Formula; Symmetry; Functional; Remark; Result
Ga₃InP₃As; No. 38; DFT (PBEsol); -; "unit-cell volume 357.4 Å³; number of atoms in the cell 16"
Nb₂Hf₂CN₃; No. 47; DFT (PBEsol); -; unit-cell volume (8 atoms) 88.67 Å³
BiAu₃S₄; No. 121; DFT (PBEsol); doubtful: two programs disagree under PBEsol; unit-cell volume (Z = 2) 378.5 Å³
cubic GeTe; -; SCAN; -; unit cell volume (Z = 4) 207.9 Å³
ZrMgN₂; No. 141; r2SCANh; -; unit cell volume (Z = 4) 182.1 Å³
Nb₂HfGe; No. 63; DFT (r2SCAN); -; "cell volume (Z = 4) 291.9 Å³; volume per atom 18.24 Å³"
FeCuBaF₇; No. 5; r2SCAN+U; -; "unit cell volume 524.8 Å³; number of formula units Z 4; volume per atom 13.12 Å³"
HgZn₂CdSTe₃; No. 38; DFT (PBEsol); -; "cell volume 456.8 Å³; number of atoms in the cell 16"
HgK₂SiS₃Se; No. 8; WC; -; unit cell volume (16 atoms) 418.1 Å³
Al₂YLaO₆; No. 164; MACE-MPA-0+D3(BJ) (machine-learned potential); -; "unit cell volume 126.1 Å³; number of atoms in the cell 10"
Li2MgPuSe4; P2/m; DFT (r2SCAN); -; unit-cell volume (Z = 1) 176.6 Å³
Fe3CoNi2; Pmmm; MEAM (force field); doubtful: it relaxed to a cell whose proportions differ from the given one's by over 8%; "volume of the conventional unit cell 69.08 Å³; number of formula units Z 1"